Computed values

a learned potential, quasi-harmonic to first order, at constant pressure, on a structure that the potential relaxed and DFT didn't predicts that Fe2VSb3O12 (I41md, tetragonal) has a heat capacity at constant pressure at 300 K by a learned potential of 326 J/(mol K).
a learned potential, quasi-harmonic to first order, at constant pressure, on a structure that the potential relaxed and DFT didn't predicts that NiZnGe (F-43m, cubic) has a heat capacity at constant pressure at 300 K by a learned potential of 72.3 J/(mol K).
a learned potential, quasi-harmonic to first order, at constant pressure, on a structure that the potential relaxed and DFT didn't predicts that La4As3 (I-43d) has a heat capacity at constant pressure at 300 K by a learned potential of 172.2 J/(mol K).
a learned potential, quasi-harmonic to first order, at constant pressure, on a structure that the potential relaxed and DFT didn't predicts that ReOs6 (Pnma, orthorhombic) has a heat capacity at constant pressure at 300 K by a learned potential of 166.6 J/(mol K).
PET-OMAD, quasi-harmonic to first order, at constant pressure (on a structure that the potential relaxed and DFT didn't) predicts that Au4Hg3 (R-3m, rhombohedral) has a heat capacity at constant pressure at 300 K by a learned potential of 181.3 J/(mol K).
PET-OMAD, quasi-harmonic to first order, at constant pressure (on a structure that the potential relaxed and DFT didn't) gives NbIrGe (F-43m, cubic) a heat capacity at constant pressure at 300 K by a learned potential of 71.1 J/(mol K).
PET-OMAD, quasi-harmonic to first order, at constant pressure (on a structure that the potential relaxed and DFT didn't) gives NbIrPb (F-43m, cubic) a heat capacity at constant pressure at 300 K by a learned potential of 72.6 J/(mol K).
a learned potential, quasi-harmonic to first order, at constant pressure, on a structure that the potential relaxed and DFT didn't gives KTlMg2F6 (Fm-3m, cubic) a heat capacity at constant pressure at 300 K by a learned potential of 224 J/(mol K).